Calculated properties

Compound & Symmetry & System & Method & Remark & Result & experiment \\
\hline
B₂SeS₂ & I4₁md, no. 109 & - & r2SCAN & signs depend on the cell's orientation & piezoelectric stress coefficient e15 0.08 C/m2; piezoelectric stress coefficient e31 -0.02 C/m2; piezoelectric stress coefficient e33 -0.25 C/m2 & - \\
AgNb & Pm-3m, no. 221 & - & PBEsol & - & cell volume per atom 17.3 Å³ per atom & - \\
AuAgY₂O₄ & P-6m2, no. 187 & valence-band holes & r²SCAN with spin–orbit coupling & - & maximum PF/τ at 300 K 38 ×10¹⁰ W/(m K² s); maximum PF/τ at 600 K 52 ×10¹⁰ W/(m K² s); maximum PF/τ at 900 K 58 ×10¹⁰ W/(m K² s) & - \\
monazite-type lanthanum arsenate(010) surface & P2₁/c, no. 14 & - & r2SCAN & on (010), next to La and O & kinetic barrier to dissociation of surface-bound H₂ with the r2SCAN meta-GGA 1.98 eV; dissociative adsorption barrier of gas-phase H₂ (r2SCAN) 1.872 eV; transition-state (TS) energy for H₂ splitting at the r2SCAN level 1.87 eV & - \\
Ca₂Al₂O₅ (dicalcium aluminate) & Ima2, no. 46 & evaluated at temperature T = 600 K & r2SCAN & - & Λ_median of heat-carrying phonons 9.3 nm; median group velocity v_g of the heat carriers 4.5 km s⁻¹; median heat-carrier lifetime 1.9 ps & - \\
TiP & Fm-3m & - & r2SCAN & - & density 4.234 g/cm^3; mean nearest-neighbor separation 2.491 Å; a-axis length 4.983 Å; ⟨d⟩ from the Ti site to its 6 NNs 2.491 Å & TiP (phase not stated): density 4.08 g/cm³ (hexagonal) \\
RhY₃C₄ & Immm, no. 71 & - & r2SCAN & - & E_f -0.45 eV per atom & - \\
Al₃InP₃Sb & P3m1, no. 156 & - & r2SCAN & doubtful & m_e* 0.35 m_0 & - \\
AuBe5-type Cu₅Zr & - & - & RPBE & - & E_ad of C using RPBE 2.56 eV & - \\
Al₃Cu₂Pt & Cmmm, no. 65 & - & PBEsol & - & average DOS within approximately ±0.2 eV of the Fermi level 0.253 states/eV per atom; arithmetic mean of the Voigt and Reuss shear moduli 54.67 GPa; Young's modulus E in the Hill approximation 146.8 GPa; polarization-averaged intraband plasma energy 6.551 eV; directionally averaged resistivity–mean free path product 11.92 10⁻¹⁶ Ω m²; polycrystalline Poisson's ratio ν (Hill average) 0.343 & - \\
Al₂Ag₂TeS₃ & C2, no. 5 & Si at the Al position, at the chemical potential limit most favorable to the defect & r²SCAN with HSE06 band edges & further charges may be stable & formation energy (charge +1, Fermi level at VBM) -0.76 eV; formation energy (charge -1, Fermi level at VBM) 3.53 eV & - \\
P-3m1 PtSe2(0001) on C2/c Ta2O5(110), fit 3 & - & - & r²SCAN+rVV10 & - & smallest cross-interface atomic separation 2.80 Å; dipole-induced potential shift at the interface -0.698 eV & - \\